Simulation summary

## gallium aluminum phosphide Ga2AlP3 (space group F222)
SevenNet-0 (machine-learned potential) results
unit-cell volume (Z = 4): 396.1 Å³

## lithium bismuth niobium oxide Li2BiNbO6 (space group R-3)
PBE+U results
cell volume V (hexagonal axes, Z = 3): 357.8 Å³

## ordered In0.25Al0.75P0.75As0.25 (space group Pm)
MS2 results
unit-cell volume: 178.2 Å³
number of atoms in the cell: 8

## Li2CoO2 (space group P-3m1)
r2SCAN+U+rVV10 results
conventional cell volume (Z = 1): 42.35 Å³